At the r2SCAN+rVV10 level, CH6GeI3N3 (P2_1/c) shows an energy above hull of 30 meV/atom, a cohesive energy of 3.54 eV/atom, a density of 3.37 g/cm³ and a formation energy with spin-orbit coupling of -0.352 eV/atom.
At the r2SCAN+U level, V2MoO5 (P-1) shows a density of 5.28 g/cm³ and an energy above competing phases of 9 meV/atom.